Simulation summary

According to PBEsol+DMFT, ZrV₂N (Cmmm) has a coefficient of the T-linear term in the electronic heat capacity of 12.748 mJ/(mol K²).

At the PBEsol+DMFT level, SnTiSe₂Te₂ (P3m1) (at p = 1.5 GPa) shows a coefficient of the T-linear term in the electronic heat capacity of 4.404 mJ/(mol K²).

At the PBEsol+DMFT level, TaRu₃ (Pm-3m) shows a coefficient of the T-linear term in the electronic heat capacity of 11.656 mJ/(mol K²).

According to PBEsol+DMFT, Sc₂NiAg (P4/mmm) has a coefficient of the T-linear term in the electronic heat capacity of 7.920 mJ/(mol K²).

According to PBEsol+DMFT, TiCoIrAl (Pmmm) has a coefficient of the T-linear term in the electronic heat capacity of 14.096 mJ/(mol K²).

According to PBEsol+DMFT, Ni3In2Se2 (R-3m) (-1.5% biaxial strain in the (11-20) plane) has a coefficient of the T-linear term in the electronic heat capacity of 10.199 mJ/(mol K²).

According to PBEsol+DMFT, Sc₂HfTiRu₂Co₂ (P4mm) has a coefficient of the T-linear term in the electronic heat capacity of 9.920 mJ/(mol K²).

At the PBEsol+DMFT level, Ni₅GaAs (P4/mmm) shows a coefficient of the T-linear term in the electronic heat capacity of 3.591 mJ/(mol K²).

At the PBEsol+DMFT level, the (100) surface of TiVN (P4/nmm) (6.0 Å film) shows a coefficient of the T-linear term in the electronic heat capacity of 7.287 mJ/(mol K²).

According to PBEsol+DMFT, ZrTiCrC (P-6m2) has a coefficient of the T-linear term in the electronic heat capacity of 15.696 mJ/(mol K²).

According to PBEsol+DMFT, Zr5TiO3 (P31m) has a coefficient of the T-linear term in the electronic heat capacity of 7.164 mJ/(mol K²).

At the PBEsol+DMFT level, Hf₃Ti₃Ru₄Ir₂ (P4/mmm) shows a coefficient of the T-linear term in the electronic heat capacity of 16.78 mJ/(mol K²).

At the PBEsol+DMFT level, LiTiSe2 (R-3m) (on the lattice of LiCrSe2) shows a coefficient of the T-linear term in the electronic heat capacity of 14.764 mJ/(mol K²).

At the PBEsol+DMFT level, ordered Zr₀.₅Hf₀.₅Ru (P4/mmm) shows a coefficient of the T-linear term in the electronic heat capacity of 1.198 mJ/(mol K²).

According to PBEsol+DMFT, TiWAl10 (P312) (+0.5% biaxial strain in the (0001) plane) has a coefficient of the T-linear term in the electronic heat capacity of 16.76 mJ/(mol K²).

At the PBEsol+DMFT level, NbZr₂CN₂ (Imm2) (using the HfZr₂CN₂ cell parameters) shows a coefficient of the T-linear term in the electronic heat capacity of 4.998 mJ/(mol K²).

At the PBEsol+DMFT level, Ni3Ag6InSb (Cm) (-1% uniaxial strain along [010]) shows a coefficient of the T-linear term in the electronic heat capacity of 20.55 mJ/(mol K²).

According to PBEsol+DMFT, TaMo3 (Immm) has a coefficient of the T-linear term in the electronic heat capacity of 4.684 mJ/(mol K²).

According to PBEsol+DMFT, V₄WC₄N (R-3m) (using the Ti₄WC₄N cell parameters) has a coefficient of the T-linear term in the electronic heat capacity of 17.74 mJ/(mol K²).

According to PBEsol+DMFT, Mn₂FeCoAl₈ (I4/mmm) has a coefficient of the T-linear term in the electronic heat capacity of 71.54 mJ/(mol K²).

At the PBEsol+DMFT level, MgCo₂BiO₆ (R3) (-3% biaxial (0001) strain at constant perpendicular cell length) shows a coefficient of the T-linear term in the electronic heat capacity of 10.96 mJ/(mol K²).

According to PBEsol+DMFT, Ni5AlSe2 (I4/mmm) (+0.75% biaxial strain in the (001) plane) has a coefficient of the T-linear term in the electronic heat capacity of 14.288 mJ/(mol K²).

According to PBEsol+DMFT, TaRu5Si4 (P4/mmm) (-0.75% biaxial strain in the (110) plane) has a coefficient of the T-linear term in the electronic heat capacity of 8.78 mJ/(mol K²).

At the PBEsol+DMFT level, HfZr₂TiN₂ (Amm2) shows a coefficient of the T-linear term in the electronic heat capacity of 7.872 mJ/(mol K²).